Computed values

With r2SCAN+rVV10, we obtain for Cl1 Ge1 I1 in Pnma a total magnetic moment per formula unit of 0.00 μB.
Calculations on Li1 Se4 Ti1 U1 in Imma with r²SCAN yield a total magnetic moment of 3.00 μB/formula unit.
Calculations on K1 Lu1 O7 Ta2 in I-4m2 with r²SCAN yield a net moment per formula unit of 0.00 μB.
Calculations on F6 Ir1 Zn1 in R-3 with r²SCAN (remark: the magnetic order is undecided) yield a net magnetisation per formula unit of 1.00 μ_B.
Calculations on L12 PtCo3 with r²SCAN yield a net moment per formula unit of 6.28 μB.
Calculations on Ba6 Mn5 O42 P11 V2 in P1 with r2SCAN+U (remark: the magnetic order is undecided) yield a magnetic moment per formula unit of 8.00 μB.
With r²SCAN, we obtain for Ac2 Ba5 Nb16 O40 in Pm a net moment per formula unit of 0.00 μB.
Calculations on Hg3 Mg1 Se4 in P-43m with r2SCANh yield a net moment per formula unit of 0.00 μB.
With HSE06+D3, we obtain for As2 O6 Pb1 in P-31m a magnetic moment of 0.00 μB per formula unit.
With r2SCAN+rVV10, we obtain for Br1 Mo1 Na1 O6 in P21212 a total spin moment of 0.00 μB/formula unit.
With HSE06, we obtain for Cu2 Mg1 S1 Se3 Si1 in Cm a net moment per formula unit of 0.00 μB.
Calculations on SrSc2O2 in I4/mmm with r2SCAN+rVV10 yield a total spin moment per formula unit of 0.00 μB.
Calculations on Cs2 O1 Pt1 in P-3m1 with HSE06 yield a M_tot of 0.00 μB per formula unit.
Calculations on Cd1 F6 Hg2 in P-62m with r2SCAN+rVV10 yield a total magnetic moment of 0.00 μB per formula unit.
Calculations on Ba2 O4 V1 in Fmmm with HSE06 (remark: another spin order may be lower) yield a net moment of 1.00 μB/formula unit.
With r²SCAN, we obtain for Hf2MoAl3 in R-3m a total magnetic moment of 0.00 μB/formula unit.
With PBEsol, we obtain for Cu1 Fe1 Pd2 in P4/mmm (remark: other calculations of this phase find no net moment) a net moment of 3.46 μB/formula unit.
Calculations on Se3 Te1 W2 in R3m with r²SCAN yield a magnetic moment per formula unit of 0.00 μB.
With SOGGA11, we obtain for ZnMn2CrO6 in R3 (remark: another spin order may be lower) a magnetic moment of 4.00 μB per formula unit.
Calculations on Al2 Ba1 Se4 in Cccm with r2SCAN+rVV10 yield a net moment of 0.00 μB/formula unit.
With r²SCAN, we obtain for As1 Cu3 Te4 in I-42m a total spin moment per formula unit of 0.00 μB.
With r²SCAN, we obtain for Li2 Pd1 Pt1 in Imm2 a total spin moment of 0.00 μB per formula unit.
With LAK, we obtain for K1 S4 Si1 Yb1 in P21 a total magnetic moment per formula unit of 1.00 μB.
With r²SCAN, we obtain for Cu4 Ni1 O5 in C2/m a M_tot of 0.00 μB per formula unit.